Calculations on Co2IrRu3W2 (Pmm2) with PBEsol yield a cell volume per atom of 13.1 A^3/atom.